Q: What does DFT (r2SCAN) give for Sr2Ir12Si7 [P-6, No. 174]?
A: The compression modulus is 226 GPa.

Task: estimate the r2SCANh result for santarosaite (CuB2O4).
Answer: heat of formation -2.1 eV/atom